{"formula": "monoclinic SrSbO3", "sg": "P21/c", "xc": "r²SCAN shifted to the HSE06 gap", "refractive index extrapolated to infinite wavelength": 2.25, "high-frequency dielectric constant ε∞": 5.07, "real part of the complex refractive index at 589 nm": 2.45, "optical anisotropy Δn in the long-wavelength limit": 0.019, "birefringence at 589 nm": 0.026, "direct absorption onset at α = 1 μm⁻¹ [eV]": 2.87}
{"formula": "hexagonal GaBN2", "sg": "P-6m2", "xc": "MACE-MPA-0 (machine-learned potential)", "remark": "doubtful: it includes the strain energy of another functional's geometry", "formation energy per atom [eV per atom]": 0.09}
{"formula": "zinc-blende CdTe", "sg": "F-43m", "experimental value": "zone-centre TO phonon 4.3 THz", "xc": "optB88-vdW", "transverse optical phonon frequency at the Γ point [cm⁻¹]": 135}
{"formula": "tetragonal FePd5Se", "sg": "P4/mmm", "xc": "DFT-r2SCAN", "incompressibility [GPa]": 151}
{"formula": "orthorhombic BaSmCuS3", "sg": "Cmcm", "xc": "DFT-r2SCAN", "barycentre of the filled part of the S 3p band referenced to the valence band edge Ev [eV]": -2.69}
{"formula": "rhombohedral HgGa4As4S", "sg": "R3m", "xc": "DFT-r2SCAN", "electric field gradient (EFG) Vzz at sulfur nuclei [×10²¹ V/m²]": 5.34, "quadrupole asymmetry parameter for sulfur": 0.00, "magnitude of e²qQ/h at the S site [MHz]": 8.95, "max. NQR freq. (S) [MHz]": 4.48}
{"formula": "rhombohedral CaLaAsSe", "sg": "R3m", "xc": "r²SCAN+rVV10", "per-axis rms displacement of Ca atoms from equilibrium at 0 K [Å]": 0.052, "per-axis rms displacement of La atoms from equilibrium at 0 K [Å]": 0.036, "per-axis rms displacement of As atoms from equilibrium at 0 K [Å]": 0.042, "per-axis rms displacement of Se atoms from equilibrium at 0 K [Å]": 0.044}
{"formula": "Ti4Rh7Ge6", "sg": "Im-3m", "xc": "DFT-r2SCAN", "Ti 3d contribution to N(EF) in states per eV per Ti atom": 0.73, "Rh 4d contribution to N(EF) in states per eV per Rh atom": 0.28, "Ge 4s contribution to N(EF) in states per eV per Ge atom": 0.027, "Ge 4p contribution to N(EF) in states per eV per Ge atom": 0.073}
{"formula": "Ag3Sn2Ge3P6", "sg": "I-43m", "xc": "DFT-r2SCAN", "formation energy per atom [eV per atom]": -0.07}
{"formula": "crystalline WZr on amorphous ZrO2 with 2 O/nm² between them", "xc": "r²SCAN with HSE06 band edges", "remark": "a learned potential made the glass; doubtful", "Schottky barrier Φp [eV]": 4.158}
{"formula": "monoclinic ZrSe3(001)/monoclinic HfSe3(001) interface", "xc": "r²SCAN+rVV10", "work of separation [J/m²]": 0.35, "shortest interfacial contact distance [Å]": 3.83, "interfacial dipole energy [eV]": 0.01}
{"formula": "P63/mmc AuSn(10-11) on Fm-3m HfN(100)", "xc": "r²SCAN+rVV10", "work of separation [J/m²]": 2.08, "shortest interfacial contact distance [Å]": 2.41, "work function of AuSn minus that of HfN [eV]": 2.46}
{"formula": "Tm3Ru", "sg": "Pnma", "xc": "DFT-r2SCAN", "DOS(EF) [per eV per atom]": 0.54}
{"formula": "Li2ZnGeS4", "sg": "Pmn21", "experimental value": "Li2ZnGeS4 (β, monoclinic, Pc): band gap 3.49 eV", "xc": "DFT-HSE06", "calculated band-gap energy [eV]": 3.44}
{"formula": "tetragonal Fe4Pd5Au", "sg": "P4/mmm", "xc": "DFT-r2SCAN", "G-modulus [GPa]": 60.2, "modulus of elasticity [GPa]": 162, "Poisson ratio": 0.35, "calculated density [g/cm3]": 11.1, "bulk modulus −V(∂P/∂V) [GPa]": 174, "universal anisotropy index A^U": 0.84}
{"formula": "rhombohedral Y2BiSb", "sg": "R-3m", "xc": "r²SCAN+rVV10", "electric field gradient (EFG) Vzz at yttrium nuclei [×10²¹ V/m²]": 0.00, "electric field gradient (EFG) Vzz at bismuth nuclei [×10²¹ V/m²]": 0.54, "quadrupole asymmetry parameter for bismuth": 0.00, "magnitude of e²qQ/h at the Bi site [MHz]": 5.51, "max. NQR freq. (Bi) [MHz]": 0.918, "electric field gradient (EFG) Vzz at antimony nuclei [×10²¹ V/m²]": -0.39}